Simulation summary

Q: What does DFT (LDA) give for Al3In2As5 in #160 ((0001) in-plane biaxial strain of +2%)?
A: The (0001) out-of-plane strain is -1.129 %.

Task: estimate the DFT-PBEsol result for InGaN2 in R-3m (-3% biaxial strain in the (0001) plane).
Answer: (0001) out-of-plane strain 1.438 %

Task: estimate the PBE+D3(BJ) result for trigonal selenium in #154 ((0001) in-plane biaxial strain of -2%).
Answer: (0001) out-of-plane strain 1.161 %

Q: What does DFT-PBEsol give for A7 antimony ((0001) in-plane biaxial strain of +1%)?
A: The (0001) out-of-plane strain is -1.012 %.

Q: What does DFT-PBEsol give for AlScN2 in #166 ((0001) in-plane biaxial strain of -1.6%)?
A: The (0001) out-of-plane strain is 0.599 %.

Q: What does DFT-PBEsol give for α-copper gallium oxide ((0001) in-plane biaxial strain of +2%)?
A: The (0001) out-of-plane strain is -0.863 %.

Q: What does DFT-PBEsol give for germanium carbide in #166 ((0001) in-plane biaxial strain of -2.4%)?
A: The (0001) out-of-plane strain is 0.449 %.

Task: estimate the DFT-PBE result for Cr4Mo4CN7 in #156 ((0001) in-plane biaxial strain of +1%) (remark: doubtful).
Answer: (0001) out-of-plane strain -0.504 %

Q: What does DFT-PBEsol give for calcite-type magnesium carbonate ((0001) in-plane biaxial strain of +0.5%)?
A: The (0001) out-of-plane strain is -0.397 %.

Task: estimate the DFT-PBEsol result for alpha-germanium telluride ((0001) in-plane biaxial strain of -3%).
Answer: (0001) out-of-plane strain 2.924 %

Task: estimate the DFT-r2SCAN result for AlB2N2P in #156 ((0001) in-plane biaxial strain of -3%).
Answer: (0001) out-of-plane strain 0.927 %

Q: What does DFT-PBEsol give for MAX-phase Ti2CGe ((0001) in-plane biaxial strain of +3%)?
A: The (0001) out-of-plane strain is -1.826 %.

Q: What does DFT-PBEsol give for hexagonal lanthanum oxysulfide ((0001) in-plane biaxial strain of +1.5%)?
A: The (0001) out-of-plane strain is -1.314 %.

Task: estimate the DFT-PBEsol result for ZnMgO2 in #187 ((0001) in-plane biaxial strain of +1%).
Answer: (0001) out-of-plane strain -0.878 %

Task: estimate the DFT-PBEsol result for AlGaP2 in #156 ((0001) in-plane biaxial strain of +2%).
Answer: (0001) out-of-plane strain -0.868 %

Q: What does DFT-PBEsol give for Co3Y in #166 ((0001) in-plane biaxial strain of -2.4%)?
A: The (0001) out-of-plane strain is 2.215 %.